First-principles data

the barium nickel zirconium sulfide BaNiZrS3 [Cmcm] was studied in DFT-r2SCAN, where its shear modulus of elasticity equals 43.4 GPa, its Young's modulus equals 110 GPa, its ν equals 0.26, its theoretical density equals 5.13 g/cm^3, its bulk modulus equals 76.8 GPa and its Ranganathan–Ostoja-Starzewski anisotropy index equals 0.53.
C11H11BrS3Si [P-1] was studied in r²SCAN+rVV10, where its electric field gradient (EFG) V_zz at silicon nuclei equals 2.16 ×10²¹ V/m², its EFG asymmetry parameter η at the Si site equals 0.17, its electric field gradient (EFG) V_zz at bromine nuclei equals 76.7 ×10²¹ V/m², its EFG asymmetry parameter η at the Br site equals 0.06, its modulus of the bromine nuclear quadrupole coupling e²Qq/h equals 573 MHz and its highest Br NQR frequency equals 287 MHz.
the Ba-Pd-Pt-Ga compound BaPdPtGa2 [P4/nmm] was studied in DFT-r2SCAN, where its bare conduction-electron plasma energy E_p equals 4.50 eV, its unscreened plasma energy (minimum over polarisation directions) equals 2.65 eV, its energy of the lowest-lying plasmon equals 11.75 eV, its −ε_1/ε_2 at 633 nm equals 0.60, its solar absorptance at zero transmittance equals 36 % and its visible transmittance T_vis at a film thickness of 10 nm equals 35 %.
Zr4TaNbN6 [Pm] was studied in DFT-r2SCAN, where its atomic volume equals 11.6 Å^3/atom.
BaRhSi2 [Cmcm] was studied in DFT-r2SCAN, where its NN Rh–Si separation equals 2.44 Å and its NN Ba–Si separation equals 3.36 Å.
In0.0625Ga0.9375As0.6875P0.3125/In0.25Al0.75P on GaAs(001) was studied in HSE06 + SOC, where its conduction band lineup (In0.25Al0.75P measured from In0.0625Ga0.9375As0.6875P0.3125) equals -0.149 eV, its valence band lineup (In0.0625Ga0.9375As0.6875P0.3125 measured from In0.25Al0.75P) equals 0.724 eV, its computed energy gap of In0.0625Ga0.9375As0.6875P0.3125 equals 1.47 eV and its computed energy gap of In0.25Al0.75P equals 2.05 eV.
Within DFT-r2SCAN, the cerium iridium hydride CeIrH3 [Cmcm] is found to have an enthalpy of formation of -0.63 eV/atom.
Within r²SCAN+U, In2FeTeO8 [Cmmm] (at 600 kelvin) is found to have a κ_ph ∥ a of 6.4 W/m-K, a κ_ph ∥ b of 4.0 W/m-K and a c-axis phonon thermal conductivity k_ph of 5.8 W/m-K.